Computed values

Sc4CoNi2 in R-3m was studied in revTPSS, where its unit cell volume (hexagonal axes, 21 atoms) equals 357.0 Å³.
tetragonal TiHf<sub>2</sub>MgN<sub>4</sub> in P4/mmm, no. 123 was studied in OFR2, where its unit cell volume equals 85.52 Å³ and its number of atoms in the cell equals 8.
orthorhombic SbAs in Pnma, no. 62 was studied in r2SCAN, where its unit cell volume equals 229.1 Å³ and its number of formula units Z equals 4.
Within r2SCAN, monoclinic Cu<sub>2</sub>CoSc<sub>8</sub> in C2/m, no. 12 is found to have a unit cell volume of 439.8 Å³, a number of formula units Z of 2 and a volume per atom of 19.99 Å³.